Crystal  Symmetry  Case  Functional  Remark  Result
Ca2Sb2O2Se3  C2/m  holes  r²SCAN + spin-orbit coupling  The undoped crystal's own electrons and holes change the coefficient by 10 μV/K or more up to 10¹⁸ per cm³ at 600 K and up to 10¹⁹ at 900 K, and the second set's often at heavier doping and lower temperature too. Those values hang on the gap, and on giving electrons and holes the same relaxation time. r2SCAN usually makes a gap too narrow. HSE06 gives these bands a gap of 0.63 eV  highest power factor over relaxation time (with a coefficient of at least 100 microvolt per K, 300 K) 3.6 ×10¹⁰ W/(m K² s); highest power factor over relaxation time (with a coefficient of at least 100 microvolt per K, 600 K) 14 ×10¹⁰ W/(m K² s); highest power factor over relaxation time (with a coefficient of at least 100 microvolt per K, 900 K) 37 ×10¹⁰ W/(m K² s)
Bi2GeO5  No. 36  hole carriers  r²SCAN + spin-orbit coupling  -  highest power factor over relaxation time (300 K) 8.0 ×10¹⁰ W/(m K² s); highest power factor over relaxation time (600 K) 18 ×10¹⁰ W/(m K² s); highest power factor over relaxation time (900 K) 22 ×10¹⁰ W/(m K² s)
SrSnTe2  P4/mmm  electrons  HSE06 + spin-orbit coupling  -  highest power factor over relaxation time (300 K) 18 ×10¹⁰ W/(m K² s); highest power factor over relaxation time (600 K) 63 ×10¹⁰ W/(m K² s); highest power factor over relaxation time (900 K) 130 ×10¹⁰ W/(m K² s)
Sr6TeSe2S3  No. 12  free carriers (electrons)  r²SCAN + spin-orbit coupling  -  highest power factor over relaxation time (300 K) 10 ×10¹⁰ W/(m K² s); highest power factor over relaxation time (600 K) 29 ×10¹⁰ W/(m K² s); highest power factor over relaxation time (900 K) 48 ×10¹⁰ W/(m K² s)
olivine-type LiInSiO4  -  free carriers (electrons)  HSE06 + spin-orbit coupling  -  highest power factor over relaxation time (300 K) 2.7 ×10¹⁰ W/(m K² s); highest power factor over relaxation time (600 K) 7.5 ×10¹⁰ W/(m K² s); highest power factor over relaxation time (900 K) 14 ×10¹⁰ W/(m K² s)
cristobalite-type phosphorus oxynitride  No. 24  hole carriers  HSE06 + spin-orbit coupling  -  highest power factor over relaxation time (300 K) 5.8 ×10¹⁰ W/(m K² s); highest power factor over relaxation time (600 K) 15 ×10¹⁰ W/(m K² s); highest power factor over relaxation time (900 K) 26 ×10¹⁰ W/(m K² s)
Y2ZnS4  Pnma  electrons  HSE06 + spin-orbit coupling  -  highest power factor over relaxation time (300 K) 12 ×10¹⁰ W/(m K² s)
melilite-type Sr2ZnGe2OS6  -  hole carriers  HSE06 + spin-orbit coupling  -  highest power factor over relaxation time (300 K) 16 ×10¹⁰ W/(m K² s); highest power factor over relaxation time (600 K) 20 ×10¹⁰ W/(m K² s); highest power factor over relaxation time (900 K) 20 ×10¹⁰ W/(m K² s)
Ag2Sc2ZrS6  P-31m  holes  r²SCAN + spin-orbit coupling  The undoped crystal's own electrons and holes change the coefficient by 10 μV/K or more up to 10¹⁸ per cm³ at 900 K, and the second set's often at heavier doping and lower temperature too. Those values hang on the gap, and on giving electrons and holes the same relaxation time. r2SCAN usually makes a gap too narrow. HSE06 gives these bands a gap of 1.69 eV  highest power factor over relaxation time (300 K) 30 ×10¹⁰ W/(m K² s); highest power factor over relaxation time (600 K) 58 ×10¹⁰ W/(m K² s); highest power factor over relaxation time (900 K) 86 ×10¹⁰ W/(m K² s)
ErH3 (erbium trihydride)  No. 165  hole carriers  r²SCAN + spin-orbit coupling  The undoped crystal's own electrons and holes change the coefficient by 10 μV/K or more up to 10¹⁹ per cm³ at 300 K, up to 10²⁰ at 600 K and up to 10²⁰ at 900 K, and the second set's often at heavier doping and lower temperature too. Those values hang on the gap, and on giving electrons and holes the same relaxation time. r2SCAN can close a real gap. In the DFT code and without spin-orbit coupling, HSE06 gives these bands a gap of 0.15 eV  highest power factor over relaxation time (300 K) 1.8 ×10¹⁰ W/(m K² s); highest power factor over relaxation time (600 K) 5.7 ×10¹⁰ W/(m K² s); highest power factor over relaxation time (900 K) 11 ×10¹⁰ W/(m K² s)
Cu2BeSiSe4  No. 121  hole carriers  HSE06 + spin-orbit coupling  -  highest power factor over relaxation time (with a coefficient of at least 100 microvolt per K, 300 K) 8.0 ×10¹⁰ W/(m K² s); highest power factor over relaxation time (with a coefficient of at least 100 microvolt per K, 600 K) 31 ×10¹⁰ W/(m K² s)
ordered Ga0.5Al0.5N  No. 156  free carriers (electrons)  HSE06 + spin-orbit coupling  -  highest power factor over relaxation time (300 K) 2.1 ×10¹⁰ W/(m K² s); highest power factor over relaxation time (600 K) 5.7 ×10¹⁰ W/(m K² s); highest power factor over relaxation time (900 K) 10 ×10¹⁰ W/(m K² s)